amorphous Zn52Ga48 oxide by r2SCAN+rVV10 (remark: a learned potential made the glass; this method failed its lab check; its conductivities tend to be low) -> Allen–Feldman thermal conductivity κAF at 300 K 0.787 W m-1 K-1, thermal diffusivity at 300 K 0.303 mm²/s
non-crystalline (HfO2)0.81(SiO2)0.1(ZrO2)0.09 by r2SCAN+rVV10 (remark: a learned potential made the glass; this method failed its lab check; its conductivities tend to be low) -> Allen–Feldman thermal conductivity κAF at 300 K 0.824 W m-1 K-1, thermal diffusivity at 300 K 0.328 mm²/s
amorphous Sb41Te31Se28 by r2SCAN+rVV10 (remark: a learned potential made the glass; this method failed its lab check; its conductivities tend to be low) -> Allen–Feldman thermal conductivity κAF at 300 K 0.177 W m-1 K-1, thermal diffusivity at 300 K 0.144 mm²/s